Ba3O2Cl (P-3m1); r2SCAN; logarithmic mean energy of the phonons that couple in r2SCAN: 14.7 meV; London penetration depth without defects in r2SCAN: 78 nm; coherence length without defects in r2SCAN: 535 nm; spread of the superconducting gap over the Fermi surface in r2SCAN: 54 %; product of λ and the phonons' mean square energy in r2SCAN: 170 meV²